La3YAl2O9 (lanthanum yttrium aluminum oxide) [P3m1] by HSE06 => unit cell volume (Z = 1) 202.5 Å³, volume per atom 13.50 Å³
CdS (cadmium sulfide) [P3m1] by r²SCAN => unit cell volume 406.2 Å³, number of atoms in the cell 16
I2Br [C2] by rVV10 => unit cell volume (12 atoms) 473.1 Å³
Cu2SrSnSe4 (copper strontium tin selenide) [I-42m] by WC (remark: doubtful: it relaxed to a cell whose proportions differ from the given one's by over 8%) => unit cell volume (16 atoms) 391.6 Å³
Ni4N (tetranickel nitride) [P-43m] by SevenNet-0 (machine-learned potential) => unit cell volume 53.98 Å³, number of atoms in the cell 5
RbZnAs (rubidium zinc arsenide) [P63/mmc] by r²SCAN => unit cell volume (Z = 2) 169.3 Å³
1T-silicon ditelluride by r2SCAN+D4 => unit cell volume (3 atoms) 84.30 Å³, volume per atom 28.10 Å³
Ga2AlAs3 (gallium aluminum arsenide) [Cm] by PET-OMAD-S+D3(BJ) (machine-learned potential) => unit cell volume (24 atoms) 530.1 Å³, volume per atom 22.09 Å³
BaCr2Te4 (barium chromium telluride) [P-1] by r²SCAN => unit cell volume 459.1 Å³, number of atoms in the cell 14
Mg2Si (magnesium silicide) [Fm-3m] by WC => unit cell volume (12 atoms) 253.6 Å³
YVSi (yttrium vanadium silicide) [Pnma] by r²SCAN => unit cell volume 235.6 Å³, number of formula units Z 4
CsCl-type ReTi by r²SCAN => unit cell volume 29.93 Å³, number of atoms in the cell 2, volume per atom 14.97 Å³